DFT results

crystal; space group; case; theory; remark; result
CsHoZnTe3; Cmcm; Zr on Ho's site; r2SCAN+rVV10 with HSE06 band edges; -; "number of unpaired spins in the +1 charge state (4f electrons not counted) 0.00; number of unpaired spins in the 0 charge state (4f electrons not counted) 1; number of unpaired spins in the -1 charge state (4f electrons not counted) 2"
alpha-Ga2O3; -; Tm on Ga's site; r2SCAN with HSE06 band edges; -; "number of unpaired spins in the +1 charge state (4f electrons not counted) 1; number of unpaired spins in the 0 charge state (4f electrons not counted) 0.00"
orthorhombic Ti3Ba4O10; No. 42; point defect Ho(Ba), on the 8c site with fractional coordinates (0, 0.07, 0); r2SCAN with HSE06 band edges; further charges may be stable; "number of unpaired spins in the +1 charge state (4f electrons not counted) 0.00; number of unpaired spins in the 0 charge state (4f electrons not counted) 1"